Computed values

MoLiCs2Cl6 (R-3m)
functional: r2SCAN+U+rVV10
total magnetic moment per formula unit: 0.00 μB

Al3MgGeS5 (P-3m1)
functional: r²SCAN
total magnetic moment per formula unit: 0.00 μB